Computed values

When Ba2TmTaO6 (Fm-3m) is calculated with DFT (PBE) (remark: 4f moments left out), the total magnetic moment is 0.00 μB per formula unit.